Calculated properties

[HSE06 hybrid DFT] SrHfS3 in I4/mcm: calculated Eg (direct) = 2.168 eV
[HSE06 with spin–orbit coupling] ordered Ba0.2Ca0.8Te in C2/m, electron carriers: S at carrier concentration 1e+18 cm⁻³ and T = 900 K = -623 μV K⁻¹, S at carrier concentration 1e+19 cm⁻³ and T = 900 K = -426 μV K⁻¹, S at carrier concentration 1e+20 cm⁻³ and T = 900 K = -233 μV K⁻¹, S at carrier concentration 1e+21 cm⁻³ and T = 900 K = -71 μV K⁻¹
[r2SCAN meta-GGA] Ga2ZrO5 in P21/c: D_calc = 6.16 g/cm³, ΔE vs. competing phases = 39 meV atom⁻¹, cohesive energy per atom = 5.87 eV/atom
[HSE06 with spin–orbit coupling] ZnInPS in R3m, electron carriers: S at carrier concentration 1e+18 cm⁻³ and T = 600 K = -352 μV K⁻¹, S at carrier concentration 1e+19 cm⁻³ and T = 600 K = -169 μV K⁻¹, S at carrier concentration 1e+20 cm⁻³ and T = 600 K = -54 μV K⁻¹
[r2SCAN meta-GGA] Ti4C3N in Pm-3m: averaged Ti self-IFC = 267 N/m, averaged C self-IFC = 261 N/m, averaged N self-IFC = 226 N/m
[r2SCAN meta-GGA] BaSc4Te6 in P2/m: average volume per atom = 32 Å³/atom
[r2SCAN+rVV10] ZnF2 (110)–Ti (0001) interface (remark: this method failed its lab check): work of separation = 2.21 J/m2, work of adhesion (capped at twice the metal surface energy) = 2.21 J/m2, equilibrium contact angle = 95 °
[r2SCAN meta-GGA] La16CuAu23Al7I in P1: heat of formation = -0.9 eV/atom